Calculated properties

At the DFT-HSE06 level, Hf_Ti in a-Ti33.33O66.67 (at.%) (site-averaged) (remark: this method failed its lab check; a learned potential made the glass; the carrier often lies away from the defect) shows a transition level above valence band (0/-1) of 3.55 eV and a transition level below conduction band (0/-1) of 0.69 eV.
At the DFT-HSE06 level, S_Hg in Hg3ZnS4 (P-43m) shows a transition level above valence band (+2/+1) of 0.01 eV, a transition level below conduction band (+2/+1) of 1.03 eV, a transition level above valence band (+1/0) of 0.54 eV and a transition level below conduction band (+1/0) of 0.50 eV.
According to r2SCAN with HSE06 band edges, F_Se in silver hexaselenohypodiphosphate (Ag2PSe3) (P212121) (4a (0.24, 0.2, 0.79)) has a transition level above valence band (+1/-1) of 0.87 eV and a transition level below conduction band (+1/-1) of 1.00 eV.
At the r2SCAN with HSE06 band edges level, Zr_Y in strontium yttrate (SrY2O4) (Fd-3m) (remark: further charges may be stable) shows a transition level above valence band (+1/0) of 4.73 eV and a transition level below conduction band (+1/0) of 0.54 eV.
According to DFT-HSE06, the Ca_Zr-Sc_Zr associate in monoclinic zirconium(IV) oxide (P21/c) (remark: the host may rearrange around Ca_Zr–Sc_Zr(-1)) has a transition level above valence band (-1/-3) of 1.62 eV and a transition level below conduction band (-1/-3) of 3.59 eV.
According to r2SCAN with HSE06 band edges, Zr_Er in ErMoO4F (P21/c) (remark: further charges may be stable; 4f levels left out) has a transition level above valence band (+1/0) of 3.78 eV and a transition level below conduction band (+1/0) of 1.45 eV.
At the DFT-HSE06 level, K_Ba in BaLa2ZnS5 (I4/mcm) shows a transition level above valence band (+1/-1) of 0.44 eV and a transition level below conduction band (+1/-1) of 1.89 eV.
According to r2SCAN with HSE06 band edges, interstitial Dy in monoclinic Dy2O3 (C2/m) (remark: further charges may be stable; 4f levels left out) has a transition level above valence band (+3/+2) of 4.56 eV, a transition level below conduction band (+3/+2) of 1.00 eV, a transition level above valence band (+2/+1) of 4.85 eV and a transition level below conduction band (+2/+1) of 0.71 eV.
At the DD-RSH-CAM level, Al on Zn's site in AgZn2GaSe4 (I-42m) shows a transition level above valence band (+1/0) of 2.36 eV and a transition level below conduction band (+1/0) of 0.02 eV.
At the r2SCAN with HSE06 band edges level, Zn_In in AgZn2InS4 (I-42m) (remark: further charges may be stable) shows a transition level above valence band (+1/-1) of 0.16 eV and a transition level below conduction band (+1/-1) of 2.02 eV.
At the DD-RSH-CAM level, Li_Mg in zinc-blende magnesium selenide (remark: further charges may be stable) shows a transition level above valence band (+1/0) of 1.18 eV, a transition level below conduction band (+1/0) of 3.44 eV, a transition level above valence band (0/-1) of 1.26 eV and a transition level below conduction band (0/-1) of 3.36 eV.
According to DFT-HSE06, interstitial H in rutile HfO2 (P42/mnm) has a transition level above valence band (+1/-1) of 4.16 eV and a transition level below conduction band (+1/-1) of 1.48 eV.